At the r2SCAN level, LiIrSb [No. 129] shows a V$_{zz}$ at the Li nucleus of -0.05 ×10²¹ V/m², a Li-site field-gradient asymmetry parameter of 0.00, a size of the Li NMR quadrupolar coupling C$_Q$ of 0.044 MHz, a highest-frequency Li NQR line of 0.022 MHz, a V$_{zz}$ at the Sb nucleus of -14.0 ×10²¹ V/m² and a Sb-site field-gradient asymmetry parameter of 0.00. At the r²SCAN+rVV10 level, C16H22CdN4O8 [P-1] shows a V$_{zz}$ at the Cd nucleus of 9.62 ×10²¹ V/m² and a Cd-site field-gradient asymmetry parameter of 0.46. According to r2SCAN, K$_4$P$_2$O$_7$ [No. 194] has a V$_{zz}$ at the P nucleus of 7.46 ×10²¹ V/m² and a P-site field-gradient asymmetry parameter of 0.00. According to r2SCAN, NaLiBa$_2$H$_6$ [No. 225] has a V$_{zz}$ at the Na nucleus of 0.00 ×10²¹ V/m², a V$_{zz}$ at the Li nucleus of 0.00 ×10²¹ V/m², a V$_{zz}$ at the Ba nucleus of 0.00 ×10²¹ V/m², a V$_{zz}$ at the H nucleus of 0.168 ×10²¹ V/m², a H-site field-gradient asymmetry parameter of 0.00 and a size of the H NMR quadrupolar coupling C$_Q$ of 0.012 MHz. At the r2SCAN level, Cr$_3$Fe$_3$GeAs$_2$ [No. 189] shows a V$_{zz}$ at the Cr nucleus of -1.16 ×10²¹ V/m², a Cr-site field-gradient asymmetry parameter of 0.47, a size of the Cr NMR quadrupolar coupling C$_Q$ of 4.20 MHz, a highest-frequency Cr NQR line of 2.18 MHz, a V$_{zz}$ at the Fe nucleus of -1.31 ×10²¹ V/m² and a Fe-site field-gradient asymmetry parameter of 0.18. According to r²SCAN+rVV10, Ni$_2$Se$_2$BrCl [No. 25] has a V$_{zz}$ at the Br nucleus of -31.5 ×10²¹ V/m², a Br-site field-gradient asymmetry parameter of 0.28, a size of the Br NMR quadrupolar coupling C$_Q$ of 235 MHz, a highest-frequency Br NQR line of 119 MHz, a V$_{zz}$ at the Cl nucleus of -14.3 ×10²¹ V/m² and a Cl-site field-gradient asymmetry parameter of 0.02. According to r2SCAN, Ag$_8$OF$_6$ [No. 148] has a V$_{zz}$ at the O nucleus of 7.62 ×10²¹ V/m², an O-site field-gradient asymmetry parameter of 0.00, a size of the O NMR quadrupolar coupling C$_Q$ of 4.71 MHz, a highest-frequency O NQR line of 1.41 MHz, a V$_{zz}$ at the F nucleus of 6.15 ×10²¹ V/m² and a F-site field-gradient asymmetry parameter of 0.61. According to r²SCAN+rVV10, Cs$_2$TlScS$_4$ [No. 70] has a V$_{zz}$ at the Cs nucleus of 6.17 ×10²¹ V/m², a Cs-site field-gradient asymmetry parameter of 0.18, a size of the Cs NMR quadrupolar coupling C$_Q$ of 0.511 MHz, a highest-frequency Cs NQR line of 0.109 MHz, a V$_{zz}$ at the Tl nucleus of -16.0 ×10²¹ V/m² and a Tl-site field-gradient asymmetry parameter of 0.32. At the r²SCAN+rVV10 level, BaYAuTe$_2$Se [No. 63] shows a V$_{zz}$ at the Ba nucleus of 0.53 ×10²¹ V/m², a Ba-site field-gradient asymmetry parameter of 0.31, a size of the Ba NMR quadrupolar coupling C$_Q$ of 3.00 MHz, a highest-frequency Ba NQR line of 1.53 MHz, a V$_{zz}$ at the Y nucleus of -1.89 ×10²¹ V/m² and an Y-site field-gradient asymmetry parameter of 0.86. At the r2SCAN level, MgZrAs2 [R-3m] shows a V$_{zz}$ at the Mg nucleus of 0.17 ×10²¹ V/m², a Mg-site field-gradient asymmetry parameter of 0.00, a size of the Mg NMR quadrupolar coupling C$_Q$ of 0.826 MHz, a highest-frequency Mg NQR line of 0.248 MHz, a V$_{zz}$ at the Zr nucleus of -1.48 ×10²¹ V/m² and a Zr-site field-gradient asymmetry parameter of 0.00. At the r2SCAN level, Ag$_8$AlSn$_2$ [No. 2] shows a V$_{zz}$ at the Al nucleus of 0.99 ×10²¹ V/m², an Al-site field-gradient asymmetry parameter of 0.90, a size of the Al NMR quadrupolar coupling C$_Q$ of 3.52 MHz and a highest-frequency Al NQR line of 0.946 MHz. At the r2SCAN level, Y3Au2Zn [P4/mmm] shows a V$_{zz}$ at the Zn nucleus of 1.48 ×10²¹ V/m², a Zn-site field-gradient asymmetry parameter of 0.00, a size of the Zn NMR quadrupolar coupling C$_Q$ of 4.37 MHz and a highest-frequency Zn NQR line of 1.31 MHz.